Au₃Ge (#225)
functional: PBEsol
unit cell volume: 280.7 Å³
number of formula units Z: 4

orthorhombic calcium titanate
functional: HSE06
unit cell volume: 221.5 Å³
number of formula units Z: 4
volume per atom: 11.07 Å³

YBi2O2Cl5 (Cmcm)
functional: HSE06+D3
unit cell volume (40 atoms): 877.6 Å³

CaO₄Ta₂ (#57)
functional: r2SCAN
unit cell volume: 350.6 Å³
number of formula units Z: 4
volume per atom: 12.52 Å³